First-principles data

perovskite SrCoO$_{3}$ / DFT-r2SCAN / density 5.92 g/cm³ / energy above competing phases 94 meV/atom / cohesive energy 4.95 eV/atom / states at Fermi level 0.54 per eV per atom [expt.: density = 5.605 g/cm³ (perovskite, from unit-cell volume)]
monoclinic C$_{6}$H$_{8}$O$_{2}$N$_{3}$Cl (space group P2$_{1}$/c) / r2SCAN+D4 / density 1.62 g/cm³ / energy above competing phases 411 meV/atom
NaPb3PmO5 (space group Pmma) / DFT-r2SCAN / density 6.77 g/cm³ / energy above competing phases 91 meV/atom
cubic Au (space group P4$_{1}$32) / DFT-r2SCAN / density 18.07 g/cm³ / energy above competing phases 65 meV/atom / cohesive energy 3.36 eV/atom / states at Fermi level 0.29 per eV per atom [expt.: Au (Fm-3m): cohesive energy = 368 kJ/mol (heat of sublimation); Au (phase not stated): density = 19460 kg/m³ (100 K)]
orthorhombic Fe3 Mn2 Pt1 (space group Cmmm) / DFT-PBEsol (remark: doubtful) / density 11.44 g/cm³ / mean distance to the nearest neighbour 2.466 Å / lattice constant a 3.556 Å / lattice constant b 10.64 Å / lattice constant c 3.624 Å / mean distance from the Mn site to its 12 nearest neighbours 2.515 Å
orthorhombic Rh2 Ta3 V1 (space group Fmm2) / DFT-r2SCAN / density 13.53 g/cm³ / mean distance to the nearest neighbour 2.633 Å / lattice constant a 5.151 Å / lattice constant b 8.682 Å / lattice constant c 8.777 Å / mean distance from the Rh site to its 10 nearest neighbours 2.647 Å
β-Ni$_{2}$P$_{2}$O$_{7}$ / r2SCAN+U / density 4.18 g/cm³ / energy above competing phases 10 meV/atom [expt.: density = 4.1698 g/cm³ (β, single crystal, 853 K, X-ray density, high-temperature Weissenberg X-ray)]
trigonal Au6 La2 Sn1 (space group P$\bar{3}$m1) / DFT-r2SCAN / density 12.85 g/cm³ / energy above competing phases 33 meV/atom / cohesive energy 4.21 eV/atom / states at Fermi level 0.41 per eV per atom